| formula | space group | system | theory | ΔE_ads(H2O) at the HSE06-D4 level [eV] |
|---|---|---|---|---|
| spinel CoCr2O4 | Fd-3m, #227 | (100) facet | the study of adsorption in HSE06+D4 (starting from r2SCAN's structures) | -1.77 |